Au7Pd4Y [P-1], (221)-oriented surface by r2SCAN => specific surface energy 1.07 J/m2
Fe7(PO4)6 [P-1], (010) surface, ending in O (out of FeO3) over FeO2 (out of FeO3) and P by r²SCAN+U => specific surface energy 0.68 J/m2
NaAsS2 [C2/c], (100) surface, 13.2 Å film by MACE-MPA-0 (machine-learned potential) => specific surface energy 0.32 J/m2
Ga5Cu3V12N4 [R3], (3-2-12)-oriented surface by r2SCAN => specific surface energy 2.53 J/m2
pyrophanite (manganese titanate) [R-3], (10-17)-oriented surface by r2SCAN => specific surface energy 0.94 J/m2
Ag2AuSr [R3m], (11-20)-oriented surface, film thickness 4.7 Å by HSE06 (remark: doubtful: it includes the strain energy of another functional's geometry) => specific surface energy 0.66 J/m2
Mg3TeSe2 [Cmc21], (310)-oriented surface by r²SCAN+rVV10 => specific surface energy 0.53 J/m2
Al5In [P4/mmm], (110)-oriented surface, film thickness 10.4 Å by r²SCAN+rVV10 => specific surface energy 0.92 J/m2